r2SCAN+rVV10 predicts that La2O2Se [#164] has a unit cell volume (Z = 1) of 102.9 Å³.
r2SCAN+SOC predicts that InBAl6N8 [#156] has a unit cell volume of 167.5 Å³ and a number of formula units Z of 1.
PET-OMAD-S (machine-learned potential) gives the W-Pd compound WPd4 [#87] a unit cell volume (10 atoms) of 145.3 Å³.
r2SCAN gives SnSi7C8 [#160] a unit cell volume (hexagonal axes) of 528.1 Å³ and a number of atoms in the cell of 48.